DFT results

formula & space group & method & energy above hull [meV/atom] & cohesive energy [eV/atom] & states at Fermi level [per eV per atom] & unenhanced Sommerfeld coefficient [mJ/(mol K²)] & density [g/cm³] \\
\hline
cubic ZnRh2Fe & #225 & r²SCAN & 0.0 & 4.65 & 0.37 & 3.52 & 10.24 \\